compound	symmetry	case	method	near-Fermi-level density of states (DOS, window half-width ≈ 0.2 eV) [states/eV per atom]
Ta2Ir5Co	Amm2	+1% biaxial strain in the (001) plane, other dimensions held	DFT-LDA	0.502
ZnCu$_{3}$Ca$_{2}$	R$\bar{3}$m, No. 166	-	r2SCAN meta-GGA	0.471